First-principles data

Q: What does r2SCAN+rVV10 give for AuV₂Te₆ (C2/m, no. 12)?
A: The Fermi-level density of states g(E_F) in the presence of SOC is 0.38 per eV per atom.

Task: estimate the r2SCAN result for NbPtCu (P6̄m2, no. 187).
Answer: Fermi-level density of states g(E_F) in the presence of SOC 0.64 per eV per atom and cohesive energy E_c including the spin-orbit interaction 5.56 eV atom⁻¹

Task: estimate the r2SCAN result for Au₆ZnBi (P4/mmm, no. 123).
Answer: Fermi-level density of states g(E_F) in the presence of SOC 0.35 per eV per atom

Q: What does r2SCAN+rVV10 give for Ba₁₂Pt₅Ag (C2/m, no. 12)?
A: The Fermi-level density of states g(E_F) in the presence of SOC is 0.55 per eV per atom.

Q: What does r2SCAN give for Pd₁₂AlBi₃ (P4/mmm, no. 123)?
A: The Fermi-level density of states g(E_F) in the presence of SOC is 0.48 per eV per atom.

Q: What does r2SCAN+rVV10 give for YbCd(OH)₂Cl₂ (P3m1, no. 156)?
A: The Fermi-level density of states g(E_F) in the presence of SOC is 0.61 per eV per atom.

Q: What does r2SCAN give for La₄FeAu (C2/c, no. 15)?
A: The Fermi-level density of states g(E_F) in the presence of SOC is 0.89 per eV per atom.

Task: estimate the r2SCAN result for BaMgPt (Pnma, no. 62).
Answer: Fermi-level density of states g(E_F) in the presence of SOC 0.35 per eV per atom

Q: What does r2SCAN give for NaPdNp₂Se₄ (Cmcm, no. 63)?
A: The Fermi-level density of states g(E_F) in the presence of SOC is 0.45 per eV per atom.

Task: estimate the r2SCAN result for V₃Ir₃Pt₂ (Immm, no. 71).
Answer: Fermi-level density of states g(E_F) in the presence of SOC 0.68 per eV per atom and cohesive energy E_c including the spin-orbit interaction 5.93 eV atom⁻¹

Q: What does r2SCAN+rVV10 give for Cs₃Pu₂ZrS₆ (C2/m, no. 12)?
A: The Fermi-level density of states g(E_F) in the presence of SOC is 0.41 per eV per atom.

Task: estimate the r2SCAN result for Ag₃Au₃Sn₂ (C2/m, no. 12).
Answer: Fermi-level density of states g(E_F) in the presence of SOC 0.30 per eV per atom

Q: What does r2SCAN give for TaRuIrZn (F-43m)?
A: The Fermi-level density of states g(E_F) in the presence of SOC is 0.07 per eV per atom and the cohesive energy E_c including the spin-orbit interaction is 5.96 eV atom⁻¹.

Task: estimate the r2SCAN result for Sr₂PtCu (Amm2, no. 38).
Answer: Fermi-level density of states g(E_F) in the presence of SOC 0.41 per eV per atom

Task: estimate the r2SCAN result for Ca₃Mg₄Au₄ (Immm, no. 71).
Answer: Fermi-level density of states g(E_F) in the presence of SOC 0.44 per eV per atom

Task: estimate the r2SCAN result for SrAgAu (P6̄m2, no. 187).
Answer: Fermi-level density of states g(E_F) in the presence of SOC 0.33 per eV per atom